First-principles data

Compound; Symmetry; System; Method; Result; measured
ScGaTe₃; Cmc2₁; -; r²SCAN+D3(BJ); lowest zone-center optical phonon frequency (negative if imaginary) 34.37 cm⁻¹; -
PdAu2Zn2; R-3m; -; HISS; lowest zone-center optical phonon frequency (negative if imaginary) 94.57 cm⁻¹; -
In₂AlGaB₂N₆; P1; -; PET-OMat-S (machine-learned potential); lowest zone-center optical phonon frequency (negative if imaginary) 110.4 cm⁻¹; -
ZrSi2-type hafnium disilicide; -; -; MACE-MPA-0 (machine-learned potential); lowest zone-center optical phonon frequency (negative if imaginary) 98.21 cm⁻¹; -
HgTl₂PbBr₄; C2/m; biaxially strained by -2.25% in the (010) plane, cell otherwise fixed; r²SCAN; "lowest zone-center optical phonon frequency (negative if imaginary) 19.93 cm⁻¹; mean high-frequency relative permittivity 5.562; static refractive index n(0) averaged over directions 2.358"; -
InGaAl₂N₄; I-4; -1.5% isotropic strain within the (001) plane; CHGNet 0.3.0 (machine-learned potential); lowest zone-center optical phonon frequency (negative if imaginary) 152.8 cm⁻¹; -
Y₂AuO₂; I4/mmm; -; PBEsol; lowest zone-center optical phonon frequency (negative if imaginary) 53.95 cm⁻¹; -
AlAs (aluminium arsenide); -; [110] axis strained uniaxially by +3%; r²SCAN; "lowest zone-center optical phonon frequency (negative if imaginary) 346.0 cm⁻¹; mean high-frequency relative permittivity 8.308; static refractive index n(0) averaged over directions 2.882"; "unstrained AlAs (F-43m): electronic permittivity 8.5; unstrained AlAs (sphalerite, F-43m): refractive index 3.2 (at 540 nm)"